Cu2GeSeS2 [Imm2, orthorhombic], (101) surface plane, 2 Cu termination above Ge and, on the other side, SeS2 termination above Ge; DFT (r2SCAN); surface energy averaged over both terminations 0.40 J/m2; half the trace of the mean surface stress tensor (tensile positive) 0.5 N/m